Task: estimate the r2SCAN+rVV10 result for Rb₃NbTe₃Se (R3m, rhombohedral).
Answer: cell volume per atom 40.3 A^3/atom

Task: estimate the r2SCAN+rVV10 result for trigonal Ag₂BaS₂(0001) on top of rhombohedral MoS₂(0001).
Answer: ideal work of separation 0.54 J/m2, shortest nearest-neighbour distance across the interface 2.58 angstrom and interfacial dipole energy 0.09 eV